Simulation summary

Crystal, Symmetry, Method, Result
triclinic Li2Ca2BrCl5, "P1, No. 1", HSE, unit-cell volume 245.9 Å³; number of formula units Z 1
rhombohedral Pt6Ga8Si, "R-3, No. 148", r²SCAN, "unit-cell volume (hexagonal axes, Z = 3) 731.6 Å³"
rhombohedral Cs4CaSn3Se9, "R3, No. 146", r2SCAN+rVV10, unit-cell volume (hexagonal axes) 1725 Å³; number of formula units Z 3
orthorhombic Nd3Fe6Bi2Sb3, "Pmmn, No. 59", GGA-PBE, unit-cell volume 594.7 Å³; number of formula units Z 2
MgAlPO5, P21/c, GGA-PBEsol, unit-cell volume (32 atoms) 399.9 Å³
HfNi2Ru4Zn, Amm2, r2SCAN+rVV10, unit-cell volume 216.3 Å³; number of atoms in the cell 16; volume per atom 13.52 Å³
tetragonal FrLiCdTe2, "I-4m2, No. 119", r2SCAN+rVV10, unit-cell volume (Z = 2) 341.2 Å³
cubic Hg, "Fd-3m, No. 227", GGA-PBE, unit-cell volume (24 atoms) 801.4 Å³; volume per atom 33.39 Å³
beta-CsCl, -, GGA-PBEsol, unit-cell volume (Z = 4) 328.7 Å³
monoclinic HfZr2N3, "C2/m, No. 12", GGA-PBEsol, unit-cell volume 280.0 Å³; number of formula units Z 4; volume per atom 11.67 Å³
NbWAl, Imma, vdW-DF-cx, unit-cell volume (12 atoms) 197.5 Å³; volume per atom 16.46 Å³
delafossite-type CuTaN2, -, GGA-PBE, unit-cell volume (hexagonal axes) 150.9 Å³; number of atoms in the cell 12